Calculated properties

Within DFT-r2SCAN, VNiRb2F6 (#225) is found to have a unit cell volume (Z = 4) of 559.2 Å³. Li3Pd2H4 (C2/m) was studied in DFT-r2SCAN, where its unit cell volume (18 atoms) equals 167.6 Å³.